First-principles data

HfZr3O8 (I-42m) was studied in DFT-PBEsol, where its unit-cell volume equals 529.1 Å³ and its number of formula units Z equals 4.
LiBeSb (F-43m) was studied in DFT-r2SCAN, where its unit-cell volume (12 atoms) equals 219.1 Å³.
Within DFT-PBEsol, InP (Cmc2_1) is found to have a unit-cell volume of 202.6 Å³ and a number of atoms in the cell of 8.
Within HSEsol, Co4PdNi (P-6m2) is found to have a unit-cell volume of 72.19 Å³ and a number of atoms in the cell of 6.
Within DFT-r2SCAN, Ni5AuIn9 (P31m) is found to have a unit-cell volume of 274.9 Å³ and a number of formula units Z of 1.
Within DFT-r2SCAN, KMgNiIO6 (P312) is found to have a unit-cell volume (Z = 1) of 151.0 Å³ and a volume per atom of 15.10 Å³.
MoNi2Ag (P4/mmm) was studied in PET-OMat-S (machine-learned potential), where its unit-cell volume equals 54.70 Å³ and its number of formula units Z equals 1.
Sr2CaMgC4O12 (Pm) was studied in SevenNet-l3i5 (machine-learned potential), where its unit-cell volume equals 243.1 Å³, its number of formula units Z equals 1 and its volume per atom equals 12.15 Å³.